First-principles data

Formula; Symmetry; System; Method; Remark; Surface energy σ [J/m^2]
Al₅Rh₃O₁₂; R3; (101̄7)-oriented surface; DFT (r2SCAN); may be polar; 2.16
Co₂Rh; Pnma; (110)-oriented surface; DFT (PBEsol); -; 2.77
Cs₁₆Rb₈La₈H₄OF₄₂; P1; (112)-oriented surface; DFT (r2SCAN); perhaps lowered by a distortion; 0.25
Cu₄Al; P2₁3; (210)-oriented surface; DFT (r2SCAN); -; 1.80
Hf₂Ru₅Ga₂; Cmcm; (110)-oriented surface; DFT (r2SCAN); -; 2.35
Tb₁₁Ni₄In₉; Cmmm; (010)-oriented surface, no spin; DFT (r2SCAN); -; 1.25
tetragonal zircon BiVO4; I41/amd; (301) surface; DFT (r2SCAN); -; 0.45
CuBi₃O₆; P2/m; (110)-oriented surface, 12.6 Å film; MACE-MPA-0+D3(BJ) (machine-learned potential); -; 0.62
CaZn2Al2; P4/nmm; (110) surface, 4.1 Å film; OFR2; doubtful: it includes the strain energy of another functional's geometry; 1.04
CaNiSi₂; Cmcm; (100)-oriented surface, CaNiSi₂ termination above CaNiSi₂; DFT (r2SCAN); -; 1.23
Ti2NbCN2; I4mm; (110) surface, 10.7 Å film; WC; doubtful: it includes the strain energy of another functional's geometry; 1.71
Cu₂ZnMnTe₄; I4̄2m; (100)-oriented surface; DFT (r2SCAN); -; 0.31
Sc₃Si; P4₂/n; (100)-oriented surface, Sc termination above Si; DFT (r2SCAN); -; 1.36
LaAcO₂Te; P3m1; (101̄0)-oriented surface; r²SCAN+rVV10; -; 0.88
Hf₂WO₆; C2/m; (101̄)-oriented surface; r²SCAN+U+rVV10; -; 1.42
TiVTc₄; P4/mmm; (102)-oriented surface; DFT (PBEsol); -; 3.21